Crystal, Symmetry, Method, Result
Sr2Au4GaSi3, P-4m2, DFT-r2SCAN, Fermi-level DOS including spin-orbit effects 0.36 per eV per atom
Np2ClF6, Immm, DFT-r2SCAN, Fermi-level DOS including spin-orbit effects 0.70 per eV per atom
Cr3MnIr12, P4/mmm, DFT-r2SCAN, Fermi-level DOS including spin-orbit effects 0.69 per eV per atom; SOC-corrected cohesive energy 5.90 eV atom⁻¹
HfTiAuIn, P4mm, DFT-r2SCAN, Fermi-level DOS including spin-orbit effects 0.71 per eV per atom
Cu2GeTe3, Fdd2, r²SCAN+rVV10, Fermi-level DOS including spin-orbit effects 0.10 per eV per atom
IrPt3Ge4, Pm, DFT-r2SCAN, Fermi-level DOS including spin-orbit effects 0.28 per eV per atom
NpSbTe, P4/nmm, r²SCAN+rVV10, Fermi-level DOS including spin-orbit effects 0.19 per eV per atom
Na4Pt3, P6/mmm, DFT-r2SCAN, Fermi-level DOS including spin-orbit effects 0.34 per eV per atom; SOC-corrected cohesive energy 3.06 eV atom⁻¹
HfNi5As, P4/mmm, DFT-r2SCAN, Fermi-level DOS including spin-orbit effects 0.55 per eV per atom
Ca2La3Ir2, C2/m, DFT-r2SCAN, Fermi-level DOS including spin-orbit effects 0.81 per eV per atom; SOC-corrected cohesive energy 4.57 eV atom⁻¹
WNi6Rh, I4/mmm, DFT-r2SCAN, Fermi-level DOS including spin-orbit effects 1.02 per eV per atom; SOC-corrected cohesive energy 5.03 eV atom⁻¹
TiIrCuZn, I-4m2, DFT-r2SCAN, Fermi-level DOS including spin-orbit effects 0.41 per eV per atom; SOC-corrected cohesive energy 4.56 eV atom⁻¹
ThMn12, I-4m2, DFT-r2SCAN, Fermi-level DOS including spin-orbit effects 0.67 per eV per atom
HfTiSe4, C2/m, r²SCAN+rVV10, Fermi-level DOS including spin-orbit effects 0.05 per eV per atom
BiScNbO6, P4_2nm, DFT-r2SCAN, Fermi-level DOS including spin-orbit effects 0.18 per eV per atom
LaY2Te4, Cmcm, r²SCAN+rVV10, Fermi-level DOS including spin-orbit effects 0.40 per eV per atom
K6CdPb8, C2/m, DFT-r2SCAN, Fermi-level DOS including spin-orbit effects 0.06 per eV per atom
CoThBr, P-3m1, r²SCAN+rVV10, Fermi-level DOS including spin-orbit effects 0.15 per eV per atom
Pd5Pt2Zn4, C2/m, DFT-r2SCAN, Fermi-level DOS including spin-orbit effects 0.35 per eV per atom
Sc6NiBi2, P-62m, DFT-r2SCAN, Fermi-level DOS including spin-orbit effects 0.66 per eV per atom
MnV2Te4, C2/m, DFT-r2SCAN, Fermi-level DOS including spin-orbit effects 0.28 per eV per atom
Eu2MgReO6, P21/c, DFT-r2SCAN, Fermi-level DOS including spin-orbit effects 0.73 per eV per atom
Y8SiBi3Te4, R-3m, r²SCAN+rVV10, Fermi-level DOS including spin-orbit effects 0.39 per eV per atom
Hf2Fe3Co, R-3m, DFT-r2SCAN, Fermi-level DOS including spin-orbit effects 0.56 per eV per atom; SOC-corrected cohesive energy 5.35 eV atom⁻¹
RhPtIn2, P4/mmm, DFT-r2SCAN, Fermi-level DOS including spin-orbit effects 0.34 per eV per atom
Pt2ZnAl, I4/mmm, DFT-r2SCAN, Fermi-level DOS including spin-orbit effects 0.21 per eV per atom; SOC-corrected cohesive energy 4.66 eV atom⁻¹
Cu2Au2Zn, C2/m, DFT-r2SCAN, Fermi-level DOS including spin-orbit effects 0.29 per eV per atom
Pd12AgBi3, P4/mmm, DFT-r2SCAN, Fermi-level DOS including spin-orbit effects 0.33 per eV per atom